Calculated properties

1. chalcopyrite ZnSnAs2: HSE06 lowest ω_opt(Γ) (< 0 if imaginary) 66.35 1/cm
2. Ag2O3 [Fdd2], F on O's site, site 8a at 0 0 0.09, in equilibrium with the phases into which the crystal would decompose: r²SCAN with HSE06 band edges (remark: further charges may be stable) energy of defect formation with the Fermi level at the gap centre -0.27 eV
3. PaRuB4 [No. 65]: r2SCAN (ρλ)_max (worst transport axis) 39.7 ×10⁻¹⁶ Ω m²
4. Na2AgF6 [No. 14]: r2SCAN Ag–F nearest-neighbor distance 1.91 Å, Na–F nearest-neighbor distance 2.32 Å